First-principles data

PET-MAD-S 1.6 (machine-learned potential) run on In3BN4 (Pm, No. 6) finished: unit cell volume (Z = 2) = 206.7 Å³
DFT (PBE) run on BeZnS2 (I-42d, No. 122) finished: unit-cell volume = 273.6 Å³, number of formula units Z = 4